{"compound": "Cs₆K₃AlSb₄ (10-12) surface", "space_group": "P6₃/mmc", "method": "RPBE", "remark": "relaxed again to a volume 15% larger than its try's", "ΔE_C (RPBE) [eV]": 4.19}